First-principles data

[r²SCAN] Ba₃Pd₄In₂ [#12]: unscreened Drude plasma energy = 2.89 eV, lowest bare plasma energy over all polarisations = 2.17 eV, energy of the lowest plasmon mode = 9.39 eV, −ε′/ε″ (633 nm) = 0.17, total solar absorptance of an opaque surface = 45 %, luminous transmittance of a 10 nm thick film = 36 %
[r²SCAN] TiRuSi [#46]: unscreened Drude plasma energy = 2.01 eV, lowest bare plasma energy over all polarisations = 1.34 eV, energy of the lowest plasmon mode = 22.28 eV, total solar absorptance of an opaque surface = 44 %, luminous transmittance of a 10 nm thick film = 14 %, width of the hyperbolic frequency range = 0.00 eV
[r²SCAN] SrScPt₂Al [#119]: unscreened Drude plasma energy = 3.98 eV, lowest bare plasma energy over all polarisations = 3.91 eV, energy of the lowest plasmon mode = 13.06 eV, −ε′/ε″ (633 nm) = 0.04, total solar absorptance of an opaque surface = 47 %, luminous transmittance of a 10 nm thick film = 36 %
[r²SCAN] BaCaGe4 [Immm]: unscreened Drude plasma energy = 4.76 eV, lowest bare plasma energy over all polarisations = 2.79 eV, energy of the lowest plasmon mode = 12.14 eV, total solar absorptance of an opaque surface = 48 %, luminous transmittance of a 10 nm thick film = 37 %, width of the hyperbolic frequency range = 0.00 eV
[r²SCAN] La₂FeRu₃ [#166]: unscreened Drude plasma energy = 3.86 eV, lowest bare plasma energy over all polarisations = 3.13 eV, energy of the lowest plasmon mode = 10.13 eV, −ε′/ε″ (633 nm) = 0.33, total solar absorptance of an opaque surface = 35 %, luminous transmittance of a 10 nm thick film = 19 %
[r²SCAN] Hf₂ZrPd₃ [#123]: unscreened Drude plasma energy = 4.93 eV, lowest bare plasma energy over all polarisations = 2.89 eV, energy of the lowest plasmon mode = 11.88 eV, −ε′/ε″ (633 nm) = 0.78, total solar absorptance of an opaque surface = 36 %, luminous transmittance of a 10 nm thick film = 44 %
[r²SCAN] HfRu6P4 [P-6m2]: unscreened Drude plasma energy = 2.84 eV, lowest bare plasma energy over all polarisations = 2.15 eV, energy of the lowest plasmon mode = 23.65 eV, total solar absorptance of an opaque surface = 46 %, luminous transmittance of a 10 nm thick film = 18 %, width of the hyperbolic frequency range = 0.00 eV
[r²SCAN] Ag₃Zn₄In [#51]: unscreened Drude plasma energy = 7.70 eV, lowest bare plasma energy over all polarisations = 7.54 eV, energy of the lowest plasmon mode = 10.64 eV, −ε′/ε″ (633 nm) = 0.93, total solar absorptance of an opaque surface = 20 %, luminous transmittance of a 10 nm thick film = 15 %